Calculated properties

crystal & symmetry & theory & unit cell volume [Å³] & number of formula units Z \\
\hline
tetragonal CaFeO$_4$ & I4$_1$/amd, tetragonal & r²SCAN+U & 325.2 & 4 \\